- Rb2CdCl4 (rubidium tetrachlorocadmate) (I4/mmm, no. 139), native Cd interstitial: r²SCAN+rVV10 with HSE06 band edges (remark: further charges may be stable) zero-phonon line for hole capture in charge state 0 2.77 eV, reorganization energy for hole capture by the q = 0 defect 1.45 eV, mean energy of the phonons coupled to hole capture by a centre of charge 0 15 meV, HR factor S, lower limit (h⁺ capture, charge state 0) 98.2, classical energy barrier for hole capture by multiphonon emission at charge 0 0.30 eV, PL band maximum ħω_max for radiative capture of a VBM hole in charge state 0 1.32 eV
- Ga3AlN4 (Cm, no. 8), p-type conduction: HSE06 + SOC peak relaxation-time-normalized power factor at 300 K 14 ×10¹⁰ W/(m K² s), peak relaxation-time-normalized power factor at 600 K 41 ×10¹⁰ W/(m K² s), peak relaxation-time-normalized power factor at 900 K 67 ×10¹⁰ W/(m K² s)
- Fe3O2F4 (C2/m, no. 12): r²SCAN+U Weiss constant θ -679 K
- Ti2ZnO (110) surface (Cmcm, no. 63), film thickness 8.7 Å: DFT-HSE06 calculated VBM–CBM gap 0.00 eV
- CaHfO3 (calcium hafnium oxide) (I4/mcm, no. 140): r²SCAN shifted to the HSE06 gap refractive index extrapolated to infinite wavelength 1.96, electronic contribution to the dielectric constant 3.83, refractive index at 589 nm 1.99, double refraction at long wavelengths 0.032, birefringence at a wavelength of 589 nm 0.033, Abbe number Vd 43
- In2SnTeO8 (Cmmm, no. 65): DFT-r2SCAN modulus of rigidity 80.0 GPa, Young's modulus 209 GPa, Poisson's ratio 0.31, density 6.75 g cm⁻³, bulk modulus 172 GPa, universal elastic anisotropy index 2.0
- YAlPAs (R3m, no. 160): DFT (LDA) (remark: doubtful: it includes the strain energy of another functional's geometry) formation energy -0.69 eV atom⁻¹
- Ba2P2Se6 (barium hexaselenodiphosphate(IV)) (P21/c, no. 14): r²SCAN+rVV10 energy above the hull (EAH) 0.0 meV/atom, atomisation energy per atom 3.99 eV atom⁻¹, density 4.70 g cm⁻³
- SrCa3Mn4O12 (Pm): r²SCAN+U bulk modulus K 191 GPa
- LuScB2O6 (R-3): r²SCAN+D3(BJ)-ATM mean electronic dielectric constant ε∞ 3.440, isotropically averaged refractive index n(λ → ∞) 1.855, optical anisotropy Δn (ne − no) -0.084
- HfTa2N (Cmc21, no. 36): MACE-MPA-0 (machine-learned potential) (remark: doubtful: it relaxed to a cell whose proportions differ from the given one's by over 8%) formation energy -0.76 eV atom⁻¹
- graphite (C) (P63/mmc): r²SCAN+rVV10 formation energy 0.00 eV atom⁻¹ [measured: C (diamond, Fd-3m): formation enthalpy 1.9 kJ/mol, or 0.0197 eV/atom (298 K, calorimetry)]
- CuAuSe3S (P21/m, no. 11): r²SCAN shifted to the HSE06 gap refractive index extrapolated to infinite wavelength 3.72, electronic contribution to the dielectric constant 13.8, refractive index at 589 nm 4.56, double refraction at long wavelengths 0.651, birefringence at a wavelength of 589 nm 2.087, lowest photon energy with direct absorption coefficient α_dir ≥ 1 μm⁻¹ 1.28 eV
- Sn5Te6 (C2/m), (001) surface, ending in 3 Te over 3 Sn: r²SCAN+rVV10 work function Φ 5.19 eV
- YZr2N3 (P-3m1, no. 164): DFT (LDA) average DOS within approximately ±0.2 eV of the Fermi level 0.270 states/eV per atom
- MgPbSe2 (C2/m, no. 12): B1WC calculated Eg (direct) 2.135 eV
- Rb2KNF6 (Fm-3m, no. 225): DFT-r2SCAN calculated VBM–CBM gap 3.39 eV
- Cu6TaNbS8 (P-4m2), electrons: r²SCAN + SOC thermoelectric power at 300 K and a carrier density of 1e+18 cm⁻³ -575 μV/K, thermoelectric power at 300 K and a carrier density of 1e+19 cm⁻³ -379 μV/K, thermoelectric power at 300 K and a carrier density of 1e+20 cm⁻³ -203 μV/K, thermoelectric power at 300 K and a carrier density of 1e+21 cm⁻³ -79 μV/K
- NaP15 (P-1, no. 2), vacancy on the P sublattice, lattice site 2i, frac. coords [0.11, 0.91, 0.35]: r²SCAN+rVV10 with HSE06 band edges (remark: further charges may be stable) zero-phonon line for hole capture in charge state 0 1.28 eV, reorganization energy for hole capture by the q = 0 defect 0.83 eV, mean energy of the phonons coupled to hole capture by a centre of charge 0 19 meV, HR factor S, lower limit (h⁺ capture, charge state 0) 43.7, classical energy barrier for hole capture by multiphonon emission at charge 0 0.06 eV
- KMg2Cd2As3 (11-20) surface (R-3m, no. 166), film thickness 11.0 Å: r²SCAN+D3(BJ) conduction band minimum below the vacuum level 3.51 eV
- RbTi2(PO4)3 (R-3c): r²SCAN + SOC SOC-induced valence-band spin splitting 0.00 meV, VB spin-splitting coefficient α 0.00 eV Å, spin splitting ΔCB 0.00 meV, coefficient α of the linear-in-k spin splitting in the conduction band 0.00 eV Å
- Ba2HfOS3 (Immm, no. 71): DFT-r2SCAN hole eff. mass (a direction) 0.43 m_0, mh* along b 1.2 m_0, c-axis hole effective mass 2.5 m_0
- C20H36BrCuN4 (I-4m2, no. 119): DFT-HSE06 calculated Eg (direct) 4.75 eV, bandgap calculated with spin–orbit coupling (SOC) 4.61 eV
- CeRu4Sn6 (I-42m, no. 121): DFT-r2SCAN Pugh's ductility index (B/G) 1.88, longitudinal sound velocity 4.91 km s⁻¹, shear wave velocity 2.74 km s⁻¹, average sound velocity 3.05 km s⁻¹, Debye temperature θD 328 K, minimum lattice thermal conductivity 0.76 W/mK [measured: Debye temperature 250 K]